Crystal & Symmetry & Case & Method & Remark & Result \\
\hline
Sr$_{2}$MnSbO$_{6}$ & I4/m, No. 87 & at 300 K & r2SCAN+U & - & lattice thermal conductivity (a) 4.7 W/(m K); lattice thermal conductivity (b) 4.7 W/(m K); lattice thermal conductivity (c) 4.0 W/(m K) \\
coulsonite (FeV$_{2}$O$_{4}$) & - & - & PBE+D3 & D3 may have made this false & energy of formation -1.93 eV per atom \\
Ni$_{2}$Te & P$\bar{3}$m1, No. 164 & - & r2SCAN+rVV10 & - & plasma frequency 3.81 eV; rms Fermi velocity 3.96 ×10⁵ m/s; resistivity times mean free path 14.2 ×10⁻¹⁶ Ω m²; lowest plasma frequency 1.45 eV; highest plasma frequency 4.56 eV; resistivity times mean free path along best axis 10.1 ×10⁻¹⁶ Ω m² \\
Sn(NH2)2F2 & C2/m & electrons & HSE06 with spin–orbit coupling & - & highest power factor over relaxation time (300 K) 2.8 ×10¹⁰ W/(m K² s); highest power factor over relaxation time (600 K) 7.9 ×10¹⁰ W/(m K² s); highest power factor over relaxation time (900 K) 14 ×10¹⁰ W/(m K² s) \\
In$_{7}$Te$_{10}$ & R32, No. 155 & (10$\bar{1}$0) surface & DFT (r2SCAN) & perhaps lowered by a distortion & surface energy 0.24 J/m² \\
SrMgRh$_{2}$Ge$_{2}$ & P4mm, No. 99 & - & DFT (r2SCAN) & - & field gradient Vzz (Sr) -6.47 ×10²¹ V/m²; field gradient's asymmetry (Sr) 0.00; quadrupole coupling size (Sr) 47.7 MHz; highest NQR line (Sr) 7.95 MHz; field gradient Vzz (Mg) -0.45 ×10²¹ V/m²; field gradient's asymmetry (Mg) 0.00 \\
La2Pt3InAl4 & P-4m2 & - & DFT (r2SCAN) & - & interband ε2 (3 eV) 8.2; interband ε2 (5 eV) 8.6 \\
Ag2RuO2F4 & C2/m & (110) surface, ending in F over Ag & r2SCAN+rVV10 & - & outer atoms move out from slab middle (F) -0.17 Å \\
GaAs/Al$_{0.1875}$Ga$_{0.8125}$As$_{0.5}$P$_{0.5}$, (001) orientation, at the in-plane lattice constant of GaAs & - & - & HSE06 with spin–orbit coupling & - & electron barrier from the first layer into the second 0.237 eV; hole barrier from the first layer into the second 0.257 eV; calculated first layer's gap 1.304 eV; calculated second layer's gap 1.798 eV \\
Ba$_{2}$NH & R$\bar{3}$m, No. 166 & vacant nitrogen site & r2SCAN with HSE06 band edges & further charges may be stable & zero phonon line (hole capture at charge +1) 1.45 eV; relaxation energy (hole capture at charge +1) 0.31 eV; mean phonon energy (hole capture at charge +1) 61 meV; lower bound on the Huang Rhys factor (hole capture at charge +1) 5.1; classical barrier to nonradiative capture (hole capture at charge +1) 1.02 eV; emission peak if radiative (hole capture at charge +1) 1.13 eV \\
olivine-type Mg$_{2}$GeSe$_{4}$ & - & hydrogen interstitial defect & r2SCAN with HSE06 band edges & - & emission width at 300 K (hole capture at charge -1) 0.43 eV \\
Pd$_{2}$SnSb & Pmma, No. 51 & - & DFT (r2SCAN) & - & states at the Fermi level per eV per atom of its element (Pd 4d) 0.21; states at the Fermi level per eV per atom of its element (Sn 5s) 0.084; states at the Fermi level per eV per atom of its element (Sn 5p) 0.43; states at the Fermi level per eV per atom of its element (Sb 5s) 0.077; states at the Fermi level per eV per atom of its element (Sb 5p) 0.39 \\
Zr$_{5}$N$_{4}$ & I4/m, No. 87 & - & DFT (r2SCAN) & - & calculated band gap 0.00 eV \\
CdZn$_{2}$S$_{3}$ & Cc, No. 9 & antisite sulfur on the cadmium sublattice & hybrid DFT (HSE06) & - & transition level above valence band (+2/+1) 0.00 eV; transition level below conduction band (+2/+1) 2.81 eV; transition level above valence band (+1/0) 0.72 eV; transition level below conduction band (+1/0) 2.10 eV; transition level above valence band (0/-1) 1.95 eV; transition level below conduction band (0/-1) 0.87 eV \\
Si & - & phosphorus at a substitutional site adjacent to boron at a substitutional site & hybrid DFT (HSE06) & - & binding energy (positive if they attract) (B_Si(-1) + P_Si(+1) → B_Si–P_Si(0)) 0.31 eV \\
CaNi$_{3}$B$_{2}$ & P6$_{4}$22, No. 181 & - & DFT (r2SCAN) & - & plasma frequency 1.82 eV; rms Fermi velocity 2.20 ×10⁵ m/s; resistivity times mean free path 35.2 ×10⁻¹⁶ Ω m²; lowest plasma frequency 1.64 eV; highest plasma frequency 1.90 eV; resistivity times mean free path along best axis 29.7 ×10⁻¹⁶ Ω m² \\
NbIrCo$_{4}$ & F$\bar{4}$3m, No. 216 & neutral carbon interstitial defect, 24-atom cell, from the pure elements & DFT (LDA) & doubtful: it includes the strain energy of another functional's geometry & defect formation energy 0.97 eV \\
CaMg$_{7}$Cu$_{5}$ & Imm2, No. 44 & - & DFT (r2SCAN) & - & nearest neighbours (Cu–Cu) 2.62 Å; nearest neighbours (Mg–Cu) 2.65 Å; nearest neighbours (Mg–Mg) 2.84 Å; nearest neighbours (Ca–Mg) 3.06 Å \\
Ca$_{3}$Sn$_{2}$O$_{7}$ & Cmc2$_{1}$, No. 36 & - & harmonic phonons in HSE06 (as a correction to r2SCAN's) & - & root-mean-square displacement of O along one axis at 298 K by HSE06 0.083 Å; mean frequency of O's phonons by HSE06 411 cm⁻¹ \\
WCrRhIr & Pmmm, No. 47 & - & DFT (r2SCAN) & - & elastic constant (C44) 233 GPa; elastic constant (C55) 198 GPa; elastic constant (C66) 212 GPa \\
Ru$_{2}$Al$_{3}$ & I4/mmm, No. 139 & - & DFT (PBEsol) & - & resistivity at 300 K 8.8 μΩ cm \\
C$_{18}$H$_{16}$N$_{4}$S$_{2}$ & P2$_{1}$/c, No. 14 & - & G₀W₀@r2SCAN, before the exciton & - & calculated band gap by G0W0, before the exciton 1.95 eV \\
ordered CuAlTe$_{1.5}$Se$_{0.5}$ & C2, No. 5 & vacant copper site & DD-RSH-CAM & - & transition level above valence band (0/-1) 0.06 eV; transition level below conduction band (0/-1) 2.42 eV \\
TaFe$_{6}$Al$_{5}$ & P2/m, No. 10 & - & DFT (r2SCAN) & - & plasma frequency 2.09 eV; rms Fermi velocity 2.04 ×10⁵ m/s; resistivity times mean free path 26.6 ×10⁻¹⁶ Ω m²; lowest plasma frequency 1.19 eV; highest plasma frequency 2.97 eV; resistivity times mean free path along best axis 14.8 ×10⁻¹⁶ Ω m² \\
Sc2NiAs2 & P63mc & - & DFT (r2SCAN) & - & colour CIELAB (L*) 72; colour CIELAB (a*) -1; colour CIELAB (b*) 2; colour CIELAB (C*) 3 \\
Ta$_{2}$Co$_{3}$Ir$_{3}$ & Pmmm, No. 47 & - & DFT (r2SCAN) & - & elastic constant (C44) 179 GPa; elastic constant (C55) 186 GPa; elastic constant (C66) 207 GPa \\
ZrRu(110)/Na$_{2}$PtO$_{2}$(001) & - & - & r2SCAN+rVV10 & this method failed a lab check: work of separation & work of separation 2.07 J/m² \\
Mg$_{5}$Cu$_{4}$ & C2/m, No. 12 & - & DFT (r2SCAN) & - & states at the Fermi level per eV per atom of its element (Cu 3d) 0.046 \\
antifluorite Na2S & Fm-3m & O on S's site, in the growth that favours it most & r2SCAN with HSE06 band edges & - & formation energy with Fermi level at valence band top (charge +2) -0.10 eV; formation energy with Fermi level at valence band top (charge +1) -0.21 eV; formation energy with Fermi level at valence band top (charge 0) 0.62 eV \\
Ba$_{2}$SrFeN$_{3}$ & P$\bar{1}$, No. 2 & - & DFT (r2SCAN) & - & density 5.09 g/cm³; energy above competing phases 8 meV/atom; cohesive energy 4.31 eV/atom \\
Mg$_{7}$Ga$_{2}$Al$_{2}$ & C2/m, No. 12 & - & DFT (r2SCAN) & - & density 2.71 g/cm³ \\
TiCuGe & I4/mmm, No. 139 & - & DFT (r2SCAN) & - & elastic constant (C11) 234 GPa; elastic constant (C12) 118 GPa; elastic constant (C13) 82.8 GPa; elastic constant (C33) 280 GPa; elastic constant (C44) 70.7 GPa; elastic constant (C66) 133 GPa \\